| formula | space group | functional | remark | HgTe–BeTe mixing energy (F-43m endmembers as reference) [meV atom⁻¹] |
|---|---|---|---|---|
| beryllium mercury telluride (BeHg3Te4) | P-43m | DFT-LDA | doubtful: it includes the strain energy of another functional's geometry | 29.92 |